Simulation summary

Calculations on C48H20Cl4 in P-1 with r2SCAN+rVV10 yield a NN C–H separation of 1.08 Å, a C–C nearest-neighbor distance of 1.37 Å and a NN C–Cl separation of 1.73 Å.